rhombohedral PbHgS2 (space group R-3m) | GGA-PBE | unit cell volume (hexagonal axes): 290.1 Å³ | number of atoms in the cell: 12 | volume per atom: 24.18 Å³
LiHg4Po5 (space group I-4) | r2SCAN+rVV10 | volume of the conventional unit cell: 725.8 Å³ | number of formula units Z: 2